DFT results

Calculations on NaCsGeF6 in Pbcm, orthorhombic with r2SCAN yield a mean Bader atomic volume of cesium of 34.8 Å^3, a mean Bader atomic volume of sodium of 8.2 Å^3, a mean Bader atomic volume of germanium of 5.4 Å^3 and a mean Bader atomic volume of fluorine of 15.8 Å^3.

Calculations on (NH4)2Co(H2P2O7)2·2H2O in P-1 with r2SCAN+U+rVV10 yield a mean Bader atomic volume of nitrogen of 15.9 Å^3, a mean Bader atomic volume of hydrogen of 2.0 Å^3, a mean Bader atomic volume of cobalt of 9.1 Å^3, a mean Bader atomic volume of phosphorus of 2.9 Å^3 and a mean Bader atomic volume of oxygen of 16.6 Å^3.

With r2SCAN, we obtain for Zn2Mg4Ca in Cmmm, orthorhombic a mean Bader atomic volume of calcium of 16.0 Å^3, a mean Bader atomic volume of magnesium of 15.1 Å^3 and a mean Bader atomic volume of zinc of 40.2 Å^3.

Calculations on CaLa8Co2 in C2/m with r2SCAN yield a mean Bader atomic volume of calcium of 21.5 Å^3, a mean Bader atomic volume of lanthanum of 35.7 Å^3 and a mean Bader atomic volume of cobalt of 25.8 Å^3.

Calculations on UYPb2S6 in R3, rhombohedral with r2SCAN+rVV10 yield a mean Bader atomic volume of lead of 25.8 Å^3, a mean Bader atomic volume of yttrium of 14.6 Å^3, a mean Bader atomic volume of uranium of 18.4 Å^3 and a mean Bader atomic volume of sulfur of 30.2 Å^3.

Calculations on InZn8Mg3 in P3m1, trigonal with r2SCAN yield a mean Bader atomic volume of magnesium of 6.6 Å^3, a mean Bader atomic volume of zinc of 19.2 Å^3 and a mean Bader atomic volume of indium of 23.5 Å^3.

With r2SCAN, we obtain for AlReGe in I4mm, tetragonal a mean Bader atomic volume of rhenium of 22.4 Å^3, a mean Bader atomic volume of aluminum of 5.2 Å^3 and a mean Bader atomic volume of germanium of 15.1 Å^3.

With r2SCAN, we obtain for GaRuHf in P-62m, hexagonal a mean Bader atomic volume of hafnium of 13.6 Å^3, a mean Bader atomic volume of ruthenium of 20.7 Å^3 and a mean Bader atomic volume of gallium of 15.2 Å^3.

Calculations on Sr6As2PCl3 in C2/m with r2SCAN+rVV10 yield a mean Bader atomic volume of strontium of 20.6 Å^3, a mean Bader atomic volume of arsenic of 44.6 Å^3, a mean Bader atomic volume of phosphorus of 42.0 Å^3 and a mean Bader atomic volume of chlorine of 36.1 Å^3.

With r2SCAN, we obtain for Ba3Cu2Sn7 in Cmmm a mean Bader atomic volume of barium of 27.1 Å^3, a mean Bader atomic volume of copper of 18.7 Å^3 and a mean Bader atomic volume of tin of 31.9 Å^3.

Calculations on RuCaBO5 in C2/c, monoclinic with r2SCAN yield a mean Bader atomic volume of calcium of 11.3 Å^3, a mean Bader atomic volume of ruthenium of 9.7 Å^3, a mean Bader atomic volume of boron of 1.3 Å^3 and a mean Bader atomic volume of oxygen of 12.1 Å^3.

With r2SCAN+rVV10, we obtain for KLiNp2Te4 in Cmcm a mean Bader atomic volume of potassium of 22.7 Å^3, a mean Bader atomic volume of lithium of 3.7 Å^3, a mean Bader atomic volume of neptunium of 24.1 Å^3 and a mean Bader atomic volume of tellurium of 48.8 Å^3.

With r2SCAN, we obtain for PdNbTi2 in P4/mmm, tetragonal a mean Bader atomic volume of titanium of 11.5 Å^3, a mean Bader atomic volume of niobium of 20.8 Å^3 and a mean Bader atomic volume of palladium of 21.9 Å^3.

Calculations on Sc6SiAs2Te3 in C2/m, monoclinic with r2SCAN yield a mean Bader atomic volume of scandium of 11.8 Å^3, a mean Bader atomic volume of silicon of 31.6 Å^3, a mean Bader atomic volume of arsenic of 31.3 Å^3 and a mean Bader atomic volume of tellurium of 36.9 Å^3.

With r2SCAN, we obtain for GaRh9W2 in P4/mmm, tetragonal a mean Bader atomic volume of tungsten of 12.9 Å^3, a mean Bader atomic volume of rhodium of 14.5 Å^3 and a mean Bader atomic volume of gallium of 11.4 Å^3.

With r2SCAN+U, we obtain for Tl4AgNp3O12 in Im-3m a mean Bader atomic volume of thallium of 25.1 Å^3, a mean Bader atomic volume of silver of 16.6 Å^3, a mean Bader atomic volume of neptunium of 13.7 Å^3 and a mean Bader atomic volume of oxygen of 13.4 Å^3.

With r2SCAN+rVV10, we obtain for InSb2Se4Cl in C2/m, monoclinic a mean Bader atomic volume of indium of 16.2 Å^3, a mean Bader atomic volume of antimony of 24.4 Å^3, a mean Bader atomic volume of selenium of 29.4 Å^3 and a mean Bader atomic volume of chlorine of 32.1 Å^3.

With r2SCAN+rVV10, we obtain for ReCO4N3H6 in P-1, triclinic a mean Bader atomic volume of rhenium of 11.4 Å^3, a mean Bader atomic volume of carbon of 4.0 Å^3, a mean Bader atomic volume of oxygen of 17.2 Å^3, a mean Bader atomic volume of nitrogen of 15.7 Å^3 and a mean Bader atomic volume of hydrogen of 2.8 Å^3.

With r2SCAN+U+rVV10, we obtain for Rb3FeCl5 in I422 a mean Bader atomic volume of rubidium of 27.3 Å^3, a mean Bader atomic volume of iron of 13.2 Å^3 and a mean Bader atomic volume of chlorine of 34.2 Å^3.

With r2SCAN, we obtain for SrAl2GeO6 in C2/c a mean Bader atomic volume of strontium of 17.6 Å^3, a mean Bader atomic volume of aluminum of 3.6 Å^3, a mean Bader atomic volume of germanium of 7.8 Å^3 and a mean Bader atomic volume of oxygen of 17.7 Å^3.

Calculations on Zn5PtMg6 in P2/m, monoclinic with r2SCAN yield a mean Bader atomic volume of magnesium of 6.1 Å^3, a mean Bader atomic volume of platinum of 35.1 Å^3 and a mean Bader atomic volume of zinc of 26.2 Å^3.

With r2SCAN+U, we obtain for PuRb2As2O6 in P-3m1, trigonal a mean Bader atomic volume of rubidium of 25.3 Å^3, a mean Bader atomic volume of plutonium of 16.4 Å^3, a mean Bader atomic volume of arsenic of 22.1 Å^3 and a mean Bader atomic volume of oxygen of 16.3 Å^3.

Calculations on Ir7Ru3 in C2/m, monoclinic with r2SCAN yield a mean Bader atomic volume of ruthenium of 12.6 Å^3 and a mean Bader atomic volume of iridium of 14.6 Å^3.

Calculations on Y2Tl2Te3Se in P3m1, trigonal with r2SCAN+rVV10 yield a mean Bader atomic volume of thallium of 32.2 Å^3, a mean Bader atomic volume of yttrium of 16.2 Å^3, a mean Bader atomic volume of tellurium of 42.8 Å^3 and a mean Bader atomic volume of selenium of 36.4 Å^3.